Simulation summary

## 3C-SiC [F-43m]
r²SCAN results
volume of the unit cell: 82.64 Å³
number of formula units Z: 4

## wurtzite CuCl [P63mc]
GGA-PBEsol results
unit cell volume (Z = 2): 74.89 Å³

## Ti8Ru13Ge7 [P4/nmm]
r²SCAN results
volume of the unit cell: 781.2 Å³
number of formula units Z: 2

## MgO [Fm-3m]
GGA-PBEsol results
cell volume V: 74.96 Å³
number of formula units Z: 4

## MoCuAl [Imma]
r²SCAN results
unit cell volume (12 atoms): 161.4 Å³

## Zr5Tl [Cmmm]
PET-OMat-S (machine-learned potential) results
cell volume: 275.9 Å³
number of formula units Z: 2

## vacancy-ordered double perovskite rubidium hexachlorohafnate
mBEEF results
unit-cell volume (Z = 4): 1091 Å³

## NbWS4 [Cm]
r²SCAN+rVV10 results
conventional cell volume: 224.1 Å³
number of atoms in the cell: 12

## HfZrTiN3 [C2]
GGA-PBE results
volume of the conventional unit cell: 134.8 Å³
number of atoms in the cell: 12
volume per atom: 11.23 Å³

## Y5SiTe4 [C2/m]
r²SCAN+rVV10 results
cell volume (20 atoms): 565.8 Å³

## Mo4Cr2TlO17 [P-3m1]
PBE+U results
cell volume V (Z = 1): 376.3 Å³

## Ti4WCo3 [P4/mmm]
HSEsol results
unit-cell volume (Z = 1): 105.9 Å³

## GaCmO3 [Pnma]
r²SCAN results
unit cell volume (20 atoms): 230.4 Å³

## RuPdP [F-43m]
r²SCAN results
unit cell volume (Z = 4): 171.7 Å³
volume per atom: 14.31 Å³

## V3WRh8 [C2/m]
PET-MAD-S 1.6 (machine-learned potential) results
conventional cell volume: 331.9 Å³
number of formula units Z: 2

## Au3Pd [P63/mmc]
r²SCAN+rVV10 results
conventional cell volume: 132.6 Å³
number of formula units Z: 2
volume per atom: 16.57 Å³

## chromic fluoride [R-3c]
PBE0 results
unit-cell volume (hexagonal axes, Z = 6): 298.8 Å³
volume per atom: 12.45 Å³

## Zn11Fe2O14 [P2/m]
r²SCAN+U results
cell volume: 627.5 Å³
number of atoms in the cell: 54

## anatase TiO2 [I41/amd]
SCAN+rVV10 results
cell volume: 136.3 Å³
number of formula units Z: 4

## CaLa3Pt2Si2 [Pm]
GGA-PBEsol results
volume of the conventional unit cell: 196.7 Å³
number of formula units Z: 1

## ordered HfSe0.5S1.5 [P-3m1]
rev-vdW-DF2 results
unit-cell volume: 274.4 Å³
number of atoms in the cell: 12
volume per atom: 22.87 Å³

## AcPdIrO6 [P-31c]
r²SCAN results
unit-cell volume (18 atoms): 254.7 Å³

## MoFeP2 [P63/mmc]
r²SCAN results
unit-cell volume: 107.3 Å³
number of atoms in the cell: 8
volume per atom: 13.41 Å³

## ZrNbP [I4/mmm]
GGA-PBEsol results
volume of the unit cell: 201.9 Å³
number of formula units Z: 4
volume per atom: 16.82 Å³

## BaSrCu3AmO7 [Pmm2]
r²SCAN results
conventional cell volume (13 atoms): 169.9 Å³
volume per atom: 13.07 Å³

## Ca2Ni3O6 [C2/m]
r²SCAN+rVV10 results
unit cell volume: 239.6 Å³
number of formula units Z: 2
volume per atom: 10.89 Å³

## ordered Hf0.75Zr0.25O2 [P-42m]
GGA-PBEsol results
volume of the conventional unit cell (12 atoms): 130.4 Å³

## NbVB2 [Amm2]
vdW-DF3-opt1 results
unit-cell volume (8 atoms): 81.30 Å³
volume per atom: 10.16 Å³

## strontium magnesium molybdenum oxide [Fm-3m]
GGA-PBEsol results
cell volume (40 atoms): 487.7 Å³
volume per atom: 12.19 Å³

## SnSiO4 [P-3m1]
SevenNet-0 (machine-learned potential) results
conventional cell volume: 269.9 Å³
number of formula units Z: 2
volume per atom: 22.50 Å³

## HfCuIn [P63mc]
mBEEF results
unit-cell volume (Z = 2): 109.2 Å³

## Sc2ZrO5 [Cmc21]
r²SCAN results
unit cell volume: 432.3 Å³
number of formula units Z: 4